Computed values

Within r2SCAN+SOC, electron transport in Bi₂MgO₄ (C2/m) is found to have a thermopower S with 1e+18 carriers/cm³ at 600 K of -523 μV/K, a thermopower S with 1e+19 carriers/cm³ at 600 K of -327 μV/K, a thermopower S with 1e+20 carriers/cm³ at 600 K of -147 μV/K and a thermopower S with 1e+21 carriers/cm³ at 600 K of -55 μV/K.
Within HSE06+SOC, electron transport in HfS₂ (R3̄m) is found to have a thermopower S with 1e+18 carriers/cm³ at 600 K of -661 μV/K, a thermopower S with 1e+19 carriers/cm³ at 600 K of -463 μV/K, a thermopower S with 1e+20 carriers/cm³ at 600 K of -268 μV/K and a thermopower S with 1e+21 carriers/cm³ at 600 K of -101 μV/K.
Within HSE06+SOC, electron transport in Ag₅VO₄F₂ (Amm2) is found to have a thermopower S with 1e+18 carriers/cm³ at 600 K of -617 μV/K, a thermopower S with 1e+19 carriers/cm³ at 600 K of -420 μV/K, a thermopower S with 1e+20 carriers/cm³ at 600 K of -226 μV/K and a thermopower S with 1e+21 carriers/cm³ at 600 K of -68 μV/K.
Electron transport in Bi₂TiO₅ (Cmc2₁) was studied in r2SCAN+SOC, where its thermopower S with 1e+18 carriers/cm³ at 600 K equals -552 μV/K, its thermopower S with 1e+19 carriers/cm³ at 600 K equals -356 μV/K, its thermopower S with 1e+20 carriers/cm³ at 600 K equals -174 μV/K and its thermopower S with 1e+21 carriers/cm³ at 600 K equals -47 μV/K.
Electron transport in BaSrHfSnO₆ (F4̄3m) was studied in r2SCAN+SOC, where its thermopower S with 1e+18 carriers/cm³ at 600 K equals -458 μV/K, its thermopower S with 1e+19 carriers/cm³ at 600 K equals -265 μV/K and its thermopower S with 1e+20 carriers/cm³ at 600 K equals -110 μV/K.
Within r2SCAN+SOC, holes in Sr2SnS3 (Immm) is found to have a thermopower S with 1e+18 carriers/cm³ at 600 K of 686 μV/K, a thermopower S with 1e+19 carriers/cm³ at 600 K of 488 μV/K, a thermopower S with 1e+20 carriers/cm³ at 600 K of 290 μV/K and a thermopower S with 1e+21 carriers/cm³ at 600 K of 90 μV/K.
Holes in DyAs (Fm3̄m) was studied in DFT-HSE06, where its thermopower S with 1e+18 carriers/cm³ at 600 K equals -10 μV/K, its thermopower S with 1e+19 carriers/cm³ at 600 K equals -10 μV/K, its thermopower S with 1e+20 carriers/cm³ at 600 K equals -7 μV/K and its thermopower S with 1e+21 carriers/cm³ at 600 K equals 25 μV/K.
Electrons in SrAg2V4O12 (P4/nbm) was studied in r2SCAN+SOC (remark: The electrons are so heavy that they may hop rather than move in bands, which the calculation assumes), where its thermopower S with 1e+18 carriers/cm³ at 600 K equals -810 μV/K, its thermopower S with 1e+19 carriers/cm³ at 600 K equals -611 μV/K, its thermopower S with 1e+20 carriers/cm³ at 600 K equals -413 μV/K and its thermopower S with 1e+21 carriers/cm³ at 600 K equals -214 μV/K.
Electron transport in Na₃BS₃ (C2/c) was studied in r2SCAN+SOC, where its thermopower S with 1e+18 carriers/cm³ at 600 K equals -737 μV/K, its thermopower S with 1e+19 carriers/cm³ at 600 K equals -539 μV/K, its thermopower S with 1e+20 carriers/cm³ at 600 K equals -342 μV/K and its thermopower S with 1e+21 carriers/cm³ at 600 K equals -154 μV/K.
Holes in L21 Ru₂NbAl was studied in r2SCAN+SOC (remark: The undoped crystal's own electrons and holes change the coefficient by 10 μV/K or more up to 10²⁰ per cm³ at 300 K, up to 10²⁰ at 600 K and up to 10²⁰ at 900 K, and the second set's often at heavier doping and lower temperature too. Those values hang on the overlap, and on giving electrons and holes the same relaxation time. HSE06 gives these bands a gap of 0.19 eV), where its thermopower S with 1e+18 carriers/cm³ at 600 K equals 8 μV/K, its thermopower S with 1e+19 carriers/cm³ at 600 K equals 11 μV/K, its thermopower S with 1e+20 carriers/cm³ at 600 K equals 40 μV/K and its thermopower S with 1e+21 carriers/cm³ at 600 K equals 73 μV/K.
Within HSE06+SOC, electron transport in Ag₂ZnSiO₄ (Pc) is found to have a thermopower S with 1e+18 carriers/cm³ at 600 K of -456 μV/K, a thermopower S with 1e+19 carriers/cm³ at 600 K of -262 μV/K and a thermopower S with 1e+20 carriers/cm³ at 600 K of -99 μV/K.
Holes in CaNbO2N (Pmc21) was studied in HSE06+SOC, where its thermopower S with 1e+18 carriers/cm³ at 600 K equals 696 μV/K, its thermopower S with 1e+19 carriers/cm³ at 600 K equals 498 μV/K, its thermopower S with 1e+20 carriers/cm³ at 600 K equals 302 μV/K and its thermopower S with 1e+21 carriers/cm³ at 600 K equals 125 μV/K.
Electron transport in Cu₂Te₂Se₅ (C2/m) was studied in r2SCAN+SOC (remark: The undoped crystal's own electrons and holes change the coefficient by 10 μV/K or more up to 10²⁰ per cm³ at 300 K, up to 10²¹ at 600 K and up to 10²¹ at 900 K, and the second set's often at heavier doping and lower temperature too. Those values, of which some even have their sign reversed, hang on the overlap, and on giving electrons and holes the same relaxation time. r2SCAN can close a real gap), where its thermopower S with 1e+18 carriers/cm³ at 600 K equals 15 μV/K, its thermopower S with 1e+19 carriers/cm³ at 600 K equals 14 μV/K, its thermopower S with 1e+20 carriers/cm³ at 600 K equals 5 μV/K and its thermopower S with 1e+21 carriers/cm³ at 600 K equals -45 μV/K.
Electron transport in Zr₂Ni₂InBi (I4̄2d) was studied in r2SCAN+SOC (remark: The undoped crystal's own electrons and holes change the coefficient by 10 μV/K or more up to 10¹⁹ per cm³ at 600 K and up to 10²⁰ at 900 K, and the second set's often at heavier doping and lower temperature too. Those values hang on the gap, and on giving electrons and holes the same relaxation time. HSE06 gives these bands a gap of 0.50 eV), where its thermopower S with 1e+18 carriers/cm³ at 600 K equals -308 μV/K, its thermopower S with 1e+19 carriers/cm³ at 600 K equals -441 μV/K, its thermopower S with 1e+20 carriers/cm³ at 600 K equals -262 μV/K and its thermopower S with 1e+21 carriers/cm³ at 600 K equals -94 μV/K.
Within HSE06+SOC, holes in montroydite (HgO) is found to have a thermopower S with 1e+18 carriers/cm³ at 600 K of 753 μV/K, a thermopower S with 1e+19 carriers/cm³ at 600 K of 555 μV/K, a thermopower S with 1e+20 carriers/cm³ at 600 K of 359 μV/K and a thermopower S with 1e+21 carriers/cm³ at 600 K of 174 μV/K.
Electrons in Y4SnTe4 (C2/m) was studied in r2SCAN+SOC (remark: The undoped crystal's own electrons and holes change the coefficient by 10 μV/K or more up to 10²⁰ per cm³ at 300 K, up to 10²⁰ at 600 K and up to 10²⁰ at 900 K, and the second set's often at heavier doping and lower temperature too. Those values hang on the overlap, and on giving electrons and holes the same relaxation time. r2SCAN can close a real gap. HSE06 gives these bands no gap), where its thermopower S with 1e+18 carriers/cm³ at 600 K equals -46 μV/K, its thermopower S with 1e+19 carriers/cm³ at 600 K equals -48 μV/K, its thermopower S with 1e+20 carriers/cm³ at 600 K equals -58 μV/K and its thermopower S with 1e+21 carriers/cm³ at 600 K equals -44 μV/K.
Within HSE06+SOC, holes in ZrCuSiAs-type LaZnAsO is found to have a thermopower S with 1e+18 carriers/cm³ at 600 K of 590 μV/K, a thermopower S with 1e+19 carriers/cm³ at 600 K of 394 μV/K, a thermopower S with 1e+20 carriers/cm³ at 600 K of 217 μV/K and a thermopower S with 1e+21 carriers/cm³ at 600 K of 78 μV/K.
Electron transport in LuBiO₄ (P2₁/c) was studied in r2SCAN+SOC, where its thermopower S with 1e+18 carriers/cm³ at 600 K equals -454 μV/K, its thermopower S with 1e+19 carriers/cm³ at 600 K equals -262 μV/K and its thermopower S with 1e+20 carriers/cm³ at 600 K equals -103 μV/K.
Electron transport in CaSnF₆ (Fm3̄m) was studied in r2SCAN+SOC, where its thermopower S with 1e+18 carriers/cm³ at 600 K equals -546 μV/K, its thermopower S with 1e+19 carriers/cm³ at 600 K equals -349 μV/K, its thermopower S with 1e+20 carriers/cm³ at 600 K equals -165 μV/K and its thermopower S with 1e+21 carriers/cm³ at 600 K equals -46 μV/K.
Holes in TlPt₂S₃ (P3̄m1) was studied in r2SCAN+SOC (remark: The undoped crystal's own electrons and holes change the coefficient by 10 μV/K or more up to 10¹⁹ per cm³ at 900 K, and the second set's often at heavier doping and lower temperature too. Those values hang on the gap, and on giving electrons and holes the same relaxation time. r2SCAN usually makes a gap too narrow. HSE06 gives these bands a gap of 1.51 eV), where its thermopower S with 1e+18 carriers/cm³ at 600 K equals 693 μV/K, its thermopower S with 1e+19 carriers/cm³ at 600 K equals 495 μV/K, its thermopower S with 1e+20 carriers/cm³ at 600 K equals 302 μV/K and its thermopower S with 1e+21 carriers/cm³ at 600 K equals 128 μV/K.
Holes in YNbRh₂Sb₂ (Pmn2₁) was studied in HSE06+SOC, where its thermopower S with 1e+18 carriers/cm³ at 600 K equals 592 μV/K, its thermopower S with 1e+19 carriers/cm³ at 600 K equals 394 μV/K, its thermopower S with 1e+20 carriers/cm³ at 600 K equals 208 μV/K and its thermopower S with 1e+21 carriers/cm³ at 600 K equals 99 μV/K.
Electron transport in corundum-type In₂O₃ (R3̄c) was studied in r2SCAN+SOC, where its thermopower S with 1e+18 carriers/cm³ at 600 K equals -372 μV/K, its thermopower S with 1e+19 carriers/cm³ at 600 K equals -186 μV/K and its thermopower S with 1e+20 carriers/cm³ at 600 K equals -58 μV/K.
Within HSE06+SOC, electrons in GeO (Pmn21) is found to have a thermopower S with 1e+18 carriers/cm³ at 600 K of -602 μV/K, a thermopower S with 1e+19 carriers/cm³ at 600 K of -405 μV/K, a thermopower S with 1e+20 carriers/cm³ at 600 K of -214 μV/K and a thermopower S with 1e+21 carriers/cm³ at 600 K of -68 μV/K.
Within r2SCAN+SOC, electrons in CuIn3P2Te2 (P-4m2) (remark: The undoped crystal's own electrons and holes change the coefficient by 10 μV/K or more up to 10¹⁸ per cm³ at 600 K and up to 10¹⁹ at 900 K, and the second set's often at heavier doping and lower temperature too. Those values hang on the gap, and on giving electrons and holes the same relaxation time. r2SCAN usually makes a gap too narrow. HSE06 gives these bands a gap of 0.66 eV) is found to have a thermopower S with 1e+18 carriers/cm³ at 600 K of -187 μV/K, a thermopower S with 1e+19 carriers/cm³ at 600 K of -106 μV/K and a thermopower S with 1e+20 carriers/cm³ at 600 K of -92 μV/K.
Within r2SCAN+SOC, holes in In₂(C₂O₄)(SeO₃)₂·4H₂O (P1̄) is found to have a thermopower S with 1e+18 carriers/cm³ at 600 K of 715 μV/K, a thermopower S with 1e+19 carriers/cm³ at 600 K of 517 μV/K, a thermopower S with 1e+20 carriers/cm³ at 600 K of 319 μV/K and a thermopower S with 1e+21 carriers/cm³ at 600 K of 122 μV/K.
Electrons in Pd2P2O7 (C2/c) was studied in r2SCAN+SOC (remark: The undoped crystal's own electrons and holes change the coefficient by 10 μV/K or more up to 10¹⁸ per cm³ at 900 K, and the second set's often at heavier doping and lower temperature too. Those values hang on the gap, and on giving electrons and holes the same relaxation time. r2SCAN usually makes a gap too narrow. HSE06 gives these bands a gap of 2.85 eV), where its thermopower S with 1e+18 carriers/cm³ at 600 K equals -721 μV/K, its thermopower S with 1e+19 carriers/cm³ at 600 K equals -523 μV/K, its thermopower S with 1e+20 carriers/cm³ at 600 K equals -328 μV/K and its thermopower S with 1e+21 carriers/cm³ at 600 K equals -151 μV/K.
Within HSE06+SOC, electron transport in SrS₂O₇ (P1̄) is found to have a thermopower S with 1e+18 carriers/cm³ at 600 K of -522 μV/K, a thermopower S with 1e+19 carriers/cm³ at 600 K of -326 μV/K and a thermopower S with 1e+20 carriers/cm³ at 600 K of -147 μV/K.
Within r2SCAN+SOC, holes in gamma-P₃N₅ is found to have a thermopower S with 1e+18 carriers/cm³ at 600 K of 725 μV/K, a thermopower S with 1e+19 carriers/cm³ at 600 K of 527 μV/K, a thermopower S with 1e+20 carriers/cm³ at 600 K of 330 μV/K and a thermopower S with 1e+21 carriers/cm³ at 600 K of 141 μV/K.
Holes in plumboselite (Pb₃O₂(SeO₃)) (Cmc2₁) was studied in HSE06+SOC, where its thermopower S with 1e+18 carriers/cm³ at 600 K equals 700 μV/K, its thermopower S with 1e+19 carriers/cm³ at 600 K equals 502 μV/K, its thermopower S with 1e+20 carriers/cm³ at 600 K equals 306 μV/K and its thermopower S with 1e+21 carriers/cm³ at 600 K equals 128 μV/K.
Within r2SCAN+SOC, electrons in BiCuMo2O8 (P1) (remark: The undoped crystal's own electrons and holes change the coefficient by 10 μV/K or more up to 10¹⁸ per cm³ at 600 K and up to 10¹⁹ at 900 K, and the second set's often at heavier doping and lower temperature too. Those values hang on the gap, and on giving electrons and holes the same relaxation time. r2SCAN usually makes a gap too narrow. HSE06 gives these bands a gap of 1.65 eV) is found to have a thermopower S with 1e+18 carriers/cm³ at 600 K of -738 μV/K, a thermopower S with 1e+19 carriers/cm³ at 600 K of -557 μV/K, a thermopower S with 1e+20 carriers/cm³ at 600 K of -360 μV/K and a thermopower S with 1e+21 carriers/cm³ at 600 K of -173 μV/K.
Holes in Hf(CN₂)₂ (Pbcn) was studied in HSE06+SOC, where its thermopower S with 1e+18 carriers/cm³ at 600 K equals 663 μV/K, its thermopower S with 1e+19 carriers/cm³ at 600 K equals 465 μV/K, its thermopower S with 1e+20 carriers/cm³ at 600 K equals 272 μV/K and its thermopower S with 1e+21 carriers/cm³ at 600 K equals 110 μV/K.
Within r2SCAN+SOC, electron transport in Cu₄Al (P2₁3) (remark: The undoped crystal's own electrons and holes change the coefficient by 10 μV/K or more up to 10²¹ per cm³ at 300 K, up to 10²¹ at 600 K and up to 10²¹ at 900 K, and the second set's often at heavier doping and lower temperature too. Those values, of which some even have their sign reversed, hang on the overlap, and on giving electrons and holes the same relaxation time. r2SCAN can close a real gap. HSE06 gives these bands no gap) is found to have a thermopower S with 1e+18 carriers/cm³ at 600 K of 4 μV/K, a thermopower S with 1e+19 carriers/cm³ at 600 K of 4 μV/K, a thermopower S with 1e+20 carriers/cm³ at 600 K of 4 μV/K and a thermopower S with 1e+21 carriers/cm³ at 600 K of 1 μV/K.